First-principles data

## InAl15Si8Se8 (space group C2)
r²SCANh results
unit-cell volume (64 atoms): 1512 Å³

## CeTi2Si2C (space group P4/mmm, no. 123)
GGA-PBE results
conventional cell volume: 98.10 Å³
number of atoms in the cell: 6
volume per atom: 16.35 Å³